Simulation summary

* monoclinic In3AuBa3 (C2/m): r2SCAN avg. Bader vol. (Ba) 32.6 Å3, avg. Bader vol. (Au) 32.7 Å3, avg. Bader vol. (In) 40.6 Å3
* cubic AlMn4Nb (F-43m): r2SCAN avg. Bader vol. (Nb) 15.5 Å3, avg. Bader vol. (Mn) 13.5 Å3, avg. Bader vol. (Al) 11.2 Å3